Computed values

PBEsol gives stishovite (SiO2) (remark: doubtful) a relative energy vs. the P3121 polymorph of 59.09 meV/atom.